Computed values

* Mg2ZnMoN4 (I-42m, tetragonal): DFT (r2SCAN) average QTAIM atomic volume of Mg 5.3 Å³, average QTAIM atomic volume of Zn 11.4 Å³, average QTAIM atomic volume of Mo 11.4 Å³, average QTAIM atomic volume of N 16.8 Å³
* Cs3Pb2NpTe6 (C2/m, monoclinic): r2SCAN+rVV10 energy above the convex hull 60 meV per atom, cohesion energy 3.32 eV/atom, theoretical density 6.11 g/cc